DFT results

Formula, Symmetry, Functional, Result
BiTe, P-3m1, r2SCAN+rVV10, cell volume 421.1 Å³; number of formula units Z 6
ZnMg4SeTe4, Imm2, r2SCAN, cell volume 621.0 Å³; number of formula units Z 2
SnGeSe4, P1, PBEsol, cell volume 566.3 Å³; number of formula units Z 3
Ba3FeV2O9, P63/mmc, PBE+U, cell volume 408.3 Å³; number of formula units Z 2
Mg7InSn2, I4/mmm, r2SCAN+D3(BJ), cell volume (Z = 2) 476.7 Å³
AuCuSn2, P-3m1, SevenNet-0 (machine-learned potential), cell volume 85.16 Å³; number of formula units Z 1
C21H15BrOS, P-1, r2SCAN+rVV10, cell volume 806.5 Å³; number of atoms in the cell 78
AlGe2Sb, I-42d, r2SCAN+rVV10, cell volume 418.2 Å³; number of atoms in the cell 16
SrGa2Se4, Cccm, HSEsol, cell volume (Z = 4) 733.0 Å³
Pb2Se11, P1, r2SCAN+rVV10, cell volume (13 atoms) 374.9 Å³; volume per atom 28.84 Å³
Ag2AlBS4, I-4, HSE06, cell volume 299.4 Å³; number of atoms in the cell 16; volume per atom 18.71 Å³
InAl3BAs5, R3m, GFN1-xTB (tight binding), "cell volume (hexagonal axes, 30 atoms) 621.2 Å³"
CoPt3Pd8Ni4, R3m, PBEsol, "cell volume (hexagonal axes, 48 atoms) 648.7 Å³"
La2ZnZr3O10, I-4m2, PBE, cell volume (32 atoms) 463.3 Å³
Cs2Na2OI2, I4/mmm, MACE-MPA-0 (machine-learned potential), cell volume 499.2 Å³; number of atoms in the cell 14; volume per atom 35.66 Å³
Al2B2N3P, P3m1, PBE+D3(BJ), cell volume (8 atoms) 90.74 Å³; volume per atom 11.34 Å³
La2CoGe3, P6/mmm, PBE, cell volume 268.0 Å³; number of atoms in the cell 12
Ni2Si, Pnma, r2SCAN+D3, cell volume (Z = 4) 125.6 Å³
KCdI, P4/nmm, HSE06, cell volume 337.3 Å³; number of atoms in the cell 6
Ge3Sn, P3m1, r2SCAN+rVV10, cell volume 102.5 Å³; number of atoms in the cell 4
Ti3Ta4W3B8C4N2, P-6m2, r2SCAN, cell volume (Z = 1) 232.3 Å³; volume per atom 9.680 Å³
ScInN2, P3m1, r2SCAN, cell volume 119.5 Å³; number of formula units Z 2
TaNi, Pm-3m, optB88-vdW, cell volume (2 atoms) 29.01 Å³; volume per atom 14.51 Å³
HfMo2, Fd-3m, optB88-vdW, cell volume 431.5 Å³; number of atoms in the cell 24; volume per atom 17.98 Å³
Sr2MnSn2O8, C2/m, r2SCAN+U, cell volume (26 atoms) 363.7 Å³
BaRhH2, P4/mmm, r2SCAN, cell volume 58.48 Å³; number of atoms in the cell 4
Fe3Ni, P2/m, BEEF-vdW, cell volume (4 atoms) 46.92 Å³; volume per atom 11.73 Å³
A15 Nb3Pb, -, revTPSS, cell volume 150.6 Å³; number of atoms in the cell 8
Ga4Al3N2As5, Imm2, r2SCAN, cell volume 528.3 Å³; number of formula units Z 2
Ni5Cd, P4/mmm, PET-OMat-S (machine-learned potential), cell volume (6 atoms) 73.46 Å³
scheelite-type LuVO4, I41/a, PBE, cell volume (24 atoms) 281.2 Å³; volume per atom 11.71 Å³
CuZn6Be8InS16, R3m, r2SCAN, "cell volume (hexagonal axes, 96 atoms) 1652 Å³"